{"compound": "monoclinic Ac4N2TeSeI2", "space_group": "Cm", "method": "GGA-PBEsol", "unit cell volume [Å³]": 639.3, "number of atoms in the cell": 20}
{"compound": "cubic Na6MgCH4I8", "space_group": "F-43m", "method": "r²SCAN", "volume of the unit cell [Å³]": 2263, "number of formula units Z": 4}
{"compound": "In3SbP2", "space_group": "Cc", "method": "MACE-MPA-0+D3(BJ) (machine-learned potential)", "cell volume (Z = 4) [Å³]": 678.9}
{"compound": "tetragonal BaRu4B4 (barium ruthenium boride)", "space_group": "P4_2/n", "method": "GGA-PBE", "cell volume V (18 atoms) [Å³]": 237.6}